Calculated properties

A neutral Nb-on-Zr antisite (site 3 of 3) in Zr6NbMoC8 (C2/m) (48-atom cell) was studied in HSE06, where its electronic density of states near the Fermi level (within about 0.4 eV) equals 0.185 states/eV per atom.

MgZr₂In (P4/mmm) was studied in MVS, where its electronic density of states near the Fermi level (within about 0.4 eV) equals 0.801 states/eV per atom.

Ti₃MoCu₂ (P4/mmm) was studied in PBEsol, where its electronic density of states near the Fermi level (within about 0.4 eV) equals 1.102 states/eV per atom, its G_VRH equals 44.23 GPa, its E_Hill equals 121.0 GPa, its C11 equals 212.3 GPa, its C12 equals 135.4 GPa and its C13 equals 126.8 GPa.

Within rVV10, sulfur incorporated on the tellurium sublattice (S_Te) (site 1 of 3) in HfTe₃ (P2₁/m) (site fraction 1/24) is found to have an electronic density of states near the Fermi level (within about 0.4 eV) of 0.334 states/eV per atom.